Simulation summary

AgNi2AlO4 (space group I-42m) by HSE06 -> net spin moment 0.50 μB per atom